Crystal, Symmetry, Functional, Remark, Result
Zr3Sn2S8, C2/m, r2SCAN+SOC, "The undoped crystal's own electrons and holes change the coefficient by 10 μV/K or more up to 10¹⁸ per cm³ at 600 K and up to 10¹⁹ at 900 K, and the second set's often at heavier doping and lower temperature too. Those values hang on the gap, and on giving electrons and holes the same relaxation time. r2SCAN usually makes a gap too narrow. HSE06 gives these bands a gap of 1.03 eV", "intrinsic S(600 K) along the σ_max axis 64 uV/K; intrinsic S(900 K) along the σ_max axis 146 uV/K; Seebeck coeff. (intrinsic, 2nd most conductive direction, 600 K) 512 uV/K; Seebeck coeff. (intrinsic, 2nd most conductive direction, 900 K) 340 uV/K; undoped Seebeck coefficient along the third-best conducting direction at 600 K -479 uV/K; undoped Seebeck coefficient along the third-best conducting direction at 900 K -352 uV/K"
Ag2PdF6, P42/mnm, r2SCAN+SOC, "The undoped crystal's own electrons and holes change the coefficient by 10 μV/K or more up to 10¹⁸ per cm³ at 600 K and up to 10²⁰ at 900 K, and the second set's often at heavier doping and lower temperature too. Those values, of which some even have their sign reversed, hang on the gap, and on giving electrons and holes the same relaxation time. r2SCAN usually makes a gap too narrow; The holes are so heavy that they may hop rather than move in bands, which the calculation assumes", undoped a-axis Seebeck coefficient at 600 K -691 uV/K; undoped a-axis Seebeck coefficient at 900 K -481 uV/K; Seebeck coefficient Sc of the undoped material at 600 K 962 uV/K; Seebeck coefficient Sc of the undoped material at 900 K 701 uV/K
SrAg2SnS4, I222, r2SCAN+SOC, "The undoped crystal's own electrons and holes change the coefficient by 10 μV/K or more up to 10¹⁸ per cm³ at 600 K and up to 10¹⁹ at 900 K, and the second set's often at heavier doping and lower temperature too. Those values hang on the gap, and on giving electrons and holes the same relaxation time. r2SCAN usually makes a gap too narrow. HSE06 gives these bands a gap of 1.11 eV", undoped a-axis Seebeck coefficient at 300 K -258 uV/K; undoped a-axis Seebeck coefficient at 600 K -144 uV/K; undoped a-axis Seebeck coefficient at 900 K -96 uV/K; intrinsic Seebeck coefficient along the b axis at 300 K 35 uV/K; intrinsic Seebeck coefficient along the b axis at 600 K 46 uV/K; intrinsic Seebeck coefficient along the b axis at 900 K 62 uV/K
VCuRb2S4, Fddd, r2SCAN+SOC, "The undoped crystal's own electrons and holes change the coefficient by 10 μV/K or more up to 10¹⁸ per cm³ at 900 K, and the second set's often at heavier doping and lower temperature too. Those values hang on the gap, and on giving electrons and holes the same relaxation time. r2SCAN usually makes a gap too narrow", intrinsic S at 900 K 319 uV/K
TlPd3H, Pm-3m, r2SCAN+SOC, "The undoped crystal's own electrons and holes change the coefficient by 10 μV/K or more up to 10²¹ per cm³ at 300 K, up to 10²¹ at 600 K and up to 10²¹ at 900 K, and the second set's often at heavier doping and lower temperature too. Those values hang on the overlap, and on giving electrons and holes the same relaxation time. r2SCAN can close a real gap. HSE06 gives these bands no gap", intrinsic S at 300 K 9 uV/K; intrinsic S at 600 K 17 uV/K; intrinsic S at 900 K 23 uV/K
Pt4BaAs6, C2/c, HSE06+SOC, -, undoped Seebeck coefficient along the third-best conducting direction at 600 K 166 uV/K; undoped Seebeck coefficient along the third-best conducting direction at 900 K 78 uV/K
In2AgAsS2, I-4m2, r2SCAN+SOC, "The undoped crystal's own electrons and holes change the coefficient by 10 μV/K or more up to 10¹⁹ per cm³ at 600 K and up to 10²⁰ at 900 K, and the second set's often at heavier doping and lower temperature too. Those values, of which some even have their sign reversed, hang on the gap, and on giving electrons and holes the same relaxation time. r2SCAN usually makes a gap too narrow. HSE06 gives these bands a gap of 0.77 eV", undoped a-axis Seebeck coefficient at 300 K -334 uV/K; undoped a-axis Seebeck coefficient at 600 K -160 uV/K; undoped a-axis Seebeck coefficient at 900 K -108 uV/K; Seebeck coefficient Sc of the undoped material at 300 K -338 uV/K; Seebeck coefficient Sc of the undoped material at 600 K -174 uV/K; Seebeck coefficient Sc of the undoped material at 900 K -135 uV/K
Sr2Sn(Se4)(OH)6·6H2O, P-1, r2SCAN+SOC, "The undoped crystal's own electrons and holes change the coefficient by 10 μV/K or more up to 10¹⁸ per cm³ at 600 K and up to 10¹⁹ at 900 K, and the second set's often at heavier doping and lower temperature too. Those values, of which some even have their sign reversed, hang on the gap, and on giving electrons and holes the same relaxation time. r2SCAN usually makes a gap too narrow. HSE06 gives these bands a gap of 1.45 eV", intrinsic S at 600 K -528 uV/K; intrinsic S at 900 K -388 uV/K
Sn2Te5, C2/m, r2SCAN+SOC, "The undoped crystal's own electrons and holes change the coefficient by 10 μV/K or more up to 10¹⁸ per cm³ at 300 K, up to 10¹⁹ at 600 K and up to 10¹⁹ at 900 K, and the second set's often at heavier doping and lower temperature too. Those values hang on the gap, and on giving electrons and holes the same relaxation time. r2SCAN usually makes a gap too narrow. HSE06 gives these bands a gap of 0.32 eV", intrinsic S at 300 K 80 uV/K; intrinsic S at 600 K 64 uV/K; intrinsic S at 900 K 54 uV/K
CuBS2, P2_1, r2SCAN+SOC, "The undoped crystal's own electrons and holes change the coefficient by 10 μV/K or more up to 10¹⁸ per cm³ at 900 K, and the second set's often at heavier doping and lower temperature too. Those values hang on the gap, and on giving electrons and holes the same relaxation time. r2SCAN usually makes a gap too narrow. HSE06 gives these bands a gap of 1.96 eV", intrinsic S at 600 K -377 uV/K; intrinsic S at 900 K -262 uV/K
AlCa6N5, P6_3/mcm, r2SCAN+SOC, "The undoped crystal's own electrons and holes change the coefficient by 10 μV/K or more up to 10¹⁹ per cm³ at 900 K, and the second set's often at heavier doping and lower temperature too. Those values, of which some even have their sign reversed, hang on the gap, and on giving electrons and holes the same relaxation time. r2SCAN usually makes a gap too narrow", undoped a-axis Seebeck coefficient at 600 K -573 uV/K; undoped a-axis Seebeck coefficient at 900 K -434 uV/K; Seebeck coefficient Sc of the undoped material at 600 K -775 uV/K; Seebeck coefficient Sc of the undoped material at 900 K -545 uV/K
Bi4Se5S, C2/m, r2SCAN+SOC, "The undoped crystal's own electrons and holes change the coefficient by 10 μV/K or more up to 10²⁰ per cm³ at 300 K, up to 10²¹ at 600 K and up to 10²¹ at 900 K, and the second set's often at heavier doping and lower temperature too. Those values, of which some even have their sign reversed, hang on the overlap, and on giving electrons and holes the same relaxation time. r2SCAN can close a real gap. HSE06 gives these bands a gap of 0.07 eV", "intrinsic S(300 K) along the σ_max axis -44 uV/K; intrinsic S(600 K) along the σ_max axis -79 uV/K; intrinsic S(900 K) along the σ_max axis -86 uV/K; Seebeck coeff. (intrinsic, 2nd most conductive direction, 300 K) -15 uV/K; Seebeck coeff. (intrinsic, 2nd most conductive direction, 600 K) -73 uV/K; Seebeck coeff. (intrinsic, 2nd most conductive direction, 900 K) -88 uV/K"
V2PdO6, C2/c, r2SCAN+SOC, "The undoped crystal's own electrons and holes change the coefficient by 10 μV/K or more up to 10¹⁸ per cm³ at 600 K and up to 10¹⁹ at 900 K, and the second set's often at heavier doping and lower temperature too. Those values hang on the gap, and on giving electrons and holes the same relaxation time. r2SCAN usually makes a gap too narrow. HSE06 gives these bands a gap of 1.99 eV", "intrinsic S(600 K) along the σ_max axis 318 uV/K; intrinsic S(900 K) along the σ_max axis 280 uV/K; Seebeck coeff. (intrinsic, 2nd most conductive direction, 600 K) 102 uV/K; Seebeck coeff. (intrinsic, 2nd most conductive direction, 900 K) 25 uV/K; undoped Seebeck coefficient along the third-best conducting direction at 600 K -31 uV/K; undoped Seebeck coefficient along the third-best conducting direction at 900 K -12 uV/K"
PtZrSi, Pnma, HSE06+SOC, -, intrinsic S at 300 K -20 uV/K; intrinsic S at 600 K -19 uV/K; intrinsic S at 900 K -21 uV/K
Ag2HgSiTeS3, Cm, r2SCAN+SOC, "The undoped crystal's own electrons and holes change the coefficient by 10 μV/K or more up to 10¹⁸ per cm³ at 600 K and up to 10¹⁹ at 900 K, and the second set's often at heavier doping and lower temperature too. Those values, of which some even have their sign reversed, hang on the gap, and on giving electrons and holes the same relaxation time. r2SCAN usually makes a gap too narrow. HSE06 gives these bands a gap of 1.09 eV", undoped Seebeck coefficient along the third-best conducting direction at 300 K -602 uV/K; undoped Seebeck coefficient along the third-best conducting direction at 600 K -317 uV/K; undoped Seebeck coefficient along the third-best conducting direction at 900 K -222 uV/K
MgHgS2, P3m1, r2SCAN+SOC, "The undoped crystal's own electrons and holes change the coefficient by 10 μV/K or more up to 10¹⁸ per cm³ at 900 K, and the second set's often at heavier doping and lower temperature too. Those values hang on the gap, and on giving electrons and holes the same relaxation time. r2SCAN usually makes a gap too narrow. HSE06 gives these bands a gap of 1.72 eV", intrinsic S at 600 K -707 uV/K; intrinsic S at 900 K -455 uV/K
zinc blende cadmium selenide, F-43m, HSE06+SOC, -, intrinsic S at 900 K -558 uV/K
NiY6Br10, P-1, r2SCAN+SOC, "The undoped crystal's own electrons and holes change the coefficient by 10 μV/K or more up to 10¹⁹ per cm³ at 600 K and up to 10²⁰ at 900 K, and the second set's often at heavier doping and lower temperature too. Those values, of which some even have their sign reversed, hang on the gap, and on giving electrons and holes the same relaxation time. r2SCAN usually makes a gap too narrow. HSE06 gives these bands a gap of 0.86 eV", intrinsic S at 300 K -364 uV/K; intrinsic S at 600 K -291 uV/K; intrinsic S at 900 K -257 uV/K
Mg2Ba3Sb4, C2/m, HSE06+SOC, -, "intrinsic S(300 K) along the σ_max axis -79 uV/K; intrinsic S(600 K) along the σ_max axis -81 uV/K; intrinsic S(900 K) along the σ_max axis -86 uV/K; Seebeck coeff. (intrinsic, 2nd most conductive direction, 300 K) 65 uV/K; Seebeck coeff. (intrinsic, 2nd most conductive direction, 600 K) 70 uV/K; Seebeck coeff. (intrinsic, 2nd most conductive direction, 900 K) 65 uV/K"
AuAgTeSe3, P2_1/m, r2SCAN+SOC, "The undoped crystal's own electrons and holes change the coefficient by 10 μV/K or more up to 10¹⁹ per cm³ at 300 K, up to 10²⁰ at 600 K and up to 10²⁰ at 900 K, and the second set's often at heavier doping and lower temperature too. Those values hang on the overlap, and on giving electrons and holes the same relaxation time. r2SCAN can close a real gap. HSE06 gives these bands a gap of 0.28 eV", intrinsic S at 300 K 16 uV/K; intrinsic S at 600 K 12 uV/K; intrinsic S at 900 K 5 uV/K
Ag2CaGeSe4, I222, HSE06+SOC, -, intrinsic S at 300 K -193 uV/K; intrinsic S at 600 K -71 uV/K; intrinsic S at 900 K -30 uV/K
diindium pentatelluride(I), Cc, r2SCAN+SOC, "The undoped crystal's own electrons and holes change the coefficient by 10 μV/K or more up to 10¹⁸ per cm³ at 900 K, and the second set's often at heavier doping and lower temperature too. Those values hang on the gap, and on giving electrons and holes the same relaxation time. r2SCAN usually makes a gap too narrow. HSE06 gives these bands a gap of 1.22 eV", intrinsic S at 600 K -248 uV/K; intrinsic S at 900 K -182 uV/K
Bi2CaSr2, P-3m1, HSE06+SOC, -, intrinsic S at 300 K -196 uV/K; intrinsic S at 600 K -121 uV/K; intrinsic S at 900 K -95 uV/K
In2Bi2Se5, P-3m1, HSE06+SOC, -, undoped a-axis Seebeck coefficient at 300 K 12 uV/K; undoped a-axis Seebeck coefficient at 600 K 18 uV/K; undoped a-axis Seebeck coefficient at 900 K 17 uV/K; Seebeck coefficient Sc of the undoped material at 600 K -14 uV/K; Seebeck coefficient Sc of the undoped material at 900 K -34 uV/K
Ga4SbAs3, P-43m, HSE06+SOC, -, intrinsic S at 600 K -362 uV/K; intrinsic S at 900 K -230 uV/K
CuLaBaSe3, Cmcm, r2SCAN+SOC, -, undoped a-axis Seebeck coefficient at 900 K -504 uV/K; intrinsic Seebeck coefficient along the b axis at 900 K -427 uV/K; Seebeck coefficient Sc of the undoped material at 900 K -445 uV/K
MoW3Te6Se2, P3m1, HSE06+SOC, -, undoped a-axis Seebeck coefficient at 300 K -106 uV/K; undoped a-axis Seebeck coefficient at 600 K -72 uV/K; undoped a-axis Seebeck coefficient at 900 K -71 uV/K
In2SeS, P3m1, HSE06+SOC, -, intrinsic S at 600 K -451 uV/K; intrinsic S at 900 K -323 uV/K
orthorhombic dicalcium silicide, Pnma, r2SCAN+SOC, "The undoped crystal's own electrons and holes change the coefficient by 10 μV/K or more up to 10¹⁸ per cm³ at 600 K and up to 10¹⁹ at 900 K, and the second set's often at heavier doping and lower temperature too. Those values, of which some even have their sign reversed, hang on the gap, and on giving electrons and holes the same relaxation time. r2SCAN usually makes a gap too narrow. HSE06 gives these bands a gap of 0.71 eV", Seebeck coefficient Sc of the undoped material at 300 K -415 uV/K; Seebeck coefficient Sc of the undoped material at 600 K -294 uV/K; Seebeck coefficient Sc of the undoped material at 900 K -277 uV/K
TaCuO3, R-3, r2SCAN+SOC, "The undoped crystal's own electrons and holes change the coefficient by 10 μV/K or more up to 10¹⁸ per cm³ at 900 K, and the second set's often at heavier doping and lower temperature too. Those values hang on the gap, and on giving electrons and holes the same relaxation time. r2SCAN usually makes a gap too narrow. HSE06 gives these bands a gap of 2.93 eV; The holes are so heavy that they may hop rather than move in bands, which the calculation assumes", intrinsic S at 900 K -708 uV/K
silver telluride, P2_12_12_1, r2SCAN+SOC, "The undoped crystal's own electrons and holes change the coefficient by 10 μV/K or more up to 10²⁰ per cm³ at 300 K, up to 10²⁰ at 600 K and up to 10²⁰ at 900 K, and the second set's often at heavier doping and lower temperature too. Those values, of which some even have their sign reversed, hang on the overlap, and on giving electrons and holes the same relaxation time. r2SCAN can close a real gap. HSE06 gives these bands no gap", Seebeck coefficient Sc of the undoped material at 300 K 9 uV/K; Seebeck coefficient Sc of the undoped material at 600 K 13 uV/K; Seebeck coefficient Sc of the undoped material at 900 K 17 uV/K
Ca5As3F, I4/mcm, r2SCAN+SOC, -, intrinsic S at 600 K 86 uV/K; intrinsic S at 900 K 54 uV/K